With r²SCAN, we obtain for the Ca4Ga3Zn(001) surface in Pmm2 (Ca termination above Ga and, on the other side, Ca termination above Ga, Ga, Ca, Ca and Zn) a mean E_surf of 0.53 J m⁻² and a half the trace of the mean surface stress tensor (tensile positive) of 0.9 N/m. Calculations on the Ca3Ga4Ge2(201) surface in C2/m (Ga termination above GaGe and, on the other side, 3 Ca termination above Ga) with r²SCAN yield a mean E_surf of 1.06 J m⁻² and a half the trace of the mean surface stress tensor (tensile positive) of 0.1 N/m. Calculations on the OSc6Sn2(110) surface in Fm-3m (4 Sc termination above Sc2Sn2O and, on the other side, Sc2Sn2O termination above 4 Sc) with r²SCAN yield a mean E_surf of 1.27 J m⁻² and a half the trace of the mean surface stress tensor (tensile positive) of 1.2 N/m. With r²SCAN, we obtain for the Nb6PdRh(100) surface in Pm-3 (Nb termination above Nb2Rh and, on the other side, Nb2Pd termination above Nb) a mean E_surf of 2.54 J m⁻² and a half the trace of the mean surface stress tensor (tensile positive) of 2.9 N/m.